First-principles data

Sc2Si2O7(110) with a Rh(001) overlayer by r2SCAN+rVV10 (remark: this method failed a lab check: a work of adhesion's change between two substrates) → work of separation 1.28 J/m², work of adhesion (at most twice the metal's surface energy) 1.28 J/m², contact angle 126 degrees
Fm-3m TiN(100) on P63/m Si3N4(10-10) by r2SCAN+rVV10 (remark: this method failed a lab check: work of separation) → work of separation 2.38 J/m²
SnF4(001) (I4/mmm) with a MoSe2(0001) (P63/mmc) overlayer by r2SCAN+rVV10 → work of separation 0.23 J/m², shortest distance across 3.07 Å, interface dipole -1.83 eV
Ag(001) on Ga2O3(100) (β-gallia structure) by r2SCAN+rVV10 (remark: this method failed a lab check: a work of adhesion's change between two substrates) → work of separation 0.72 J/m², work of adhesion (at most twice the metal's surface energy) 0.72 J/m², contact angle 116 degrees
ZnGeP2(100) (I-42d) with a Nb3Te(100) (Pm-3n) overlayer by r2SCAN+rVV10 (remark: this method failed a lab check: work of separation) → work of separation 3.00 J/m²
P212121 BaSiO3(001) on P63/mmc MoTe2(0001) by r2SCAN+rVV10 → work of separation 0.307 J/m², shortest distance across 3.20 Å, interface dipole -0.337 eV
Pm-3m LuMg(111) on P63/mmc V2AlC(0001) by r2SCAN+rVV10 → work of separation 2.89 J/m², shortest distance across 2.51 Å, contact potential -1.97 eV
SiB3(010) (Imma) with an AlSb(110) (F-43m) overlayer by r2SCAN+rVV10 → work of separation 2.00 J/m², shortest distance across 2.11 Å, interface dipole -1.36 eV